* rhombohedral Ca2Pt3O8 (R-3m): DFT-r2SCAN electron polaron coupling constant α 1.56, binding energy of the electron polaron 99 meV, effective mass of the electron polaron 2.0 m_e, hole Fröhlich coupling constant 2.19, stabilisation energy of the hole polaron 140 meV, polaron mass for holes 4.9 m_e
* monoclinic La2SnBi6 (C2/m): r2SCAN+rVV10 principal EFG component Vzz at the La site 2.53 ×10²¹ V/m², EFG asymmetry parameter η at the La site 0.94, La NQCC (absolute value) 12.6 MHz, position of the highest-frequency peak in the lanthanum NQR spectrum 2.44 MHz, principal EFG component Vzz at the Sn site 27.4 ×10²¹ V/m², EFG asymmetry parameter η at the Sn site 0.25
* monoclinic Mg2Sc2MnS6 (C2/m), (110) surface plane, film thickness 15.7 Å: DFT-PBEsol surface energy 0.79 J/m2
* tetragonal AgPN2 (I-42d), (101) surface plane: DFT-r2SCAN (remark: may be polar) surface energy 1.56 J/m2
* trigonal BaMg2Sb2 (P-3m1), electrons: HSE06+SOC thermoelectric power (TEP) at 300 K with doping of 1e+18 per cubic centimetre -515 μV/K, thermoelectric power (TEP) at 300 K with doping of 1e+19 per cubic centimetre -318 μV/K, thermoelectric power (TEP) at 300 K with doping of 1e+20 per cubic centimetre -140 μV/K, thermoelectric power (TEP) at 300 K with doping of 1e+21 per cubic centimetre -36 μV/K
* monoclinic LiBaPuS3 (P2_1/m): r2SCAN+rVV10 magnitude of the Pu spin magnetic moment with spin-orbit coupling 4.53 μ_B, total spin moment (SOC included) 4.84 μB per formula unit
* hexagonal BiTeF (P6_3mc): DFT-r2SCAN lowest optical-branch frequency at the BZ center (negative for an imaginary mode) 10.26 cm^-1
* K3CuS2 (R-3c): DFT-r2SCAN hole polaron level depth (ε_pol − E_VBM) 0.86 eV, stabilisation energy of the self-trapped hole relative to the delocalised hole 0.38 eV
* orthorhombic RbCu2TaSe4 (Ama2): r2SCAN and r2SCAN+rVV10 index of refraction for a-polarized light 2.303, nb 2.235, n (E ∥ c) 2.457
* orthorhombic Ti6PdC4 (Cmcm): DFT-r2SCAN ħω_p (intraband, unscreened) 2.88 eV, smallest principal value of unscreened ħω_p 1.64 eV, energy of the lowest plasmon mode 11.57 eV, solar absorptance αs (opaque) 46 %, T_vis of a 10 nm film 28 %, spectral width of the indefinite-permittivity range 0.00 eV
* Ca2YMg3 (P4/mmm): DFT-r2SCAN 4d orbital population per Y atom (occupied states) 2.6, centroid of the occupied Y 4d PDOS (EF = 0) -1.01 eV
* orthorhombic C7H18N2 (Cmc2_1): DFT-HSE06 calculated lowest direct bandgap 6.34 eV, calculated Eg^SOC 6.11 eV